Calculated properties

Calculations on CaHgTi<sub>2</sub>O<sub>6</sub> [C2/c] with r²SCAN yield a nearest-neighbour Ti–O distance of 1.77 Å, a nearest-neighbour Hg–O distance of 2.05 Å and a nearest-neighbour Ca–O distance of 2.36 Å. Calculations on HfNb<sub>3</sub>O<sub>6</sub> [R-3] (at 600 K) with r²SCAN yield a heat-carrier mean free path (median) of 60 nm, a v<sub>median</sub> of heat-carrying phonons of 3.3 km/s and a median phonon lifetime (heat-carrying modes) of 16 ps. With r²SCAN, we obtain for Sc<sub>2</sub>Mg<sub>2</sub>PdPt<sub>2</sub>Zn(001) [P-4m2] (terminated by PtZn over ScMg) a vacuum work function of 4.13 eV. With r²SCAN, we obtain for Cu8O7 [I-4m2] a lattice vibrational free energy at 50 K of 58 meV/atom, a lattice vibrational free energy at 100 K of 55 meV/atom, a lattice vibrational free energy at 200 K of 44 meV/atom, a lattice vibrational free energy at 298 K of 24 meV/atom, a lattice vibrational free energy at 600 K of -74 meV/atom and a lattice vibrational free energy at 1000 K of -261 meV/atom. With r²SCAN, we obtain for BaCaSn<sub>2</sub>O<sub>6</sub> [Pmc2<sub>1</sub>] an energy above the ground-state hull of 47 meV/atom, an atomization energy per atom of 5.20 eV/atom, a ρ of 6.34 g/cc and an E<sub>form</sub> (SOC) of -2.430 eV/atom. With r²SCAN, we obtain for Hf<sub>4</sub>GaSb [P4/mcc] a ratio of absorption cross-section to particle volume for a small sphere suspended in water at wavelengths of 400 to 700 nm of 14 μm²/μm³ and a ratio of absorption cross-section to particle volume for a small sphere suspended in water at wavelengths of 700 to 1350 nm of 5.8 μm²/μm³. With HSE, we obtain for LiCeOTe [P4/nmm] a calculated energy gap of 2.81 eV. With r2SCAN with HSE06 band edges, we obtain for O vacancy in CaGe(BO3)2 [R-3] a ZPL for capture of a valence-band hole (initial charge state 0) of 3.45 eV, a d<sub>FC</sub> (hole capture, initial charge state 0) of 2.33 eV, an average phonon energy for hole capture in charge state 0 of 59 meV, a Huang–Rhys factor (lower bound) for hole capture in the 0 charge state of 39.3, a classical nonradiative hole-trapping barrier (defect charge 0 before capture) of 0.13 eV and a peak photon energy emitted if hole capture by the 0 charge state is radiative of 1.12 eV. Calculations on paraelectric lithium metaniobate with r²SCAN yield an energy separation ΔE to the next valence band of 0.00 eV. With r2SCAN+rVV10, we obtain for Pd<sub>7</sub>Se<sub>2</sub>(001) [P2<sub>1</sub>/c] grown on Sb(0001) [R-3m] a W<sub>sep</sub> of 1.65 J/m2, a shortest interatomic distance across the interface of 2.58 Å and a CPD of 0.709 eV. Calculations on ZnWN<sub>2</sub> [P6<sub>3</sub>/mmc] with LAK yield a calculated smallest direct gap of 1.885 eV. With r²SCAN, we obtain for Ti<sub>4</sub>GaGeN<sub>2</sub> [P-6m2] a N(E<sub>F</sub>) of 0.45 per eV per atom. Calculations on Ni9Ge2Si [P4/mmm] with r²SCAN yield an Im ε<sub>inter</sub> at ħω = 0.5 eV of 22, an Im ε<sub>inter</sub> at ħω = 0.75 eV of 38, an Im ε<sub>inter</sub> at ħω = 1 eV of 67, an Im ε<sub>inter</sub> at ħω = 1.25 eV of 83, an Im ε<sub>inter</sub> at ħω = 1.5 eV of 56 and an Im ε<sub>inter</sub> at ħω = 2 eV of 29. Calculations on Y<sub>3</sub>Rh<sub>3</sub>In<sub>2</sub>Sn [Amm2] with r²SCAN yield a calculated band gap in the presence of spin-orbit coupling of 0.00 eV. With HSE, we obtain for WP<sub>3</sub>O<sub>9</sub> [Cc] a max. abs. magnetic moment per W atom (within atomic spheres) of 1.51 μB. Calculations on PbTiO<sub>2</sub> [C2/m] with r2SCAN+U+rVV10 yield a cell volume per atom of 16.4 A^3/atom.